Computed values

* PtRh$_2$Sn$_3$Y$_3$ (P$\bar{6}$2m): DFT-r2SCAN average Bader charge of Y 1.68 e, average Bader charge of Rh -1.55 e, average Bader charge of Pt -1.56 e, average Bader charge of Sn -0.13 e
* La$_3$Rb$_3$S$_8$U (R$\bar{3}$m): r2SCAN+rVV10 average Bader charge of Rb 0.81 e, average Bader charge of La 1.93 e, average Bader charge of U 2.14 e, average Bader charge of S -1.30 e
* Ge$_2$LaMgRh (I$\bar{4}$m2): DFT-r2SCAN average Bader charge of La 1.49 e, average Bader charge of Mg 1.58 e, average Bader charge of Rh -1.01 e, average Bader charge of Ge -1.04 e
* C30H22Br8Cd2N4O12 (P-1): r2SCAN+rVV10 average Bader charge of N -1.34 e, average Bader charge of H 0.29 e, average Bader charge of Cd 1.39 e, average Bader charge of C 0.38 e, average Bader charge of O -1.25 e, average Bader charge of Br -0.03 e
* BCo$_6$Nb$_2$ (Fm$\bar{3}$m): DFT-r2SCAN average Bader charge of Nb 1.30 e, average Bader charge of Co -0.37 e, average Bader charge of B -0.36 e
* C$_7$H$_4$BrF$_2$NO (P2$_1$2$_1$2$_1$): r2SCAN+rVV10 average Bader charge of C 0.45 e, average Bader charge of H 0.22 e, average Bader charge of O -1.25 e, average Bader charge of N -1.34 e, average Bader charge of Br -0.04 e, average Bader charge of F -0.68 e
* In$_2$PdSn$_4$Sr$_2$ (I4/mmm): DFT-r2SCAN average Bader charge of Sr 1.33 e, average Bader charge of Pd -0.71 e, average Bader charge of In -0.06 e, average Bader charge of Sn -0.45 e
* Al$_{13}$Pt$_9$Sr$_4$ (P$\bar{6}$m2): DFT-r2SCAN average Bader charge of Sr 1.39 e, average Bader charge of Pt -3.18 e, average Bader charge of Al 1.78 e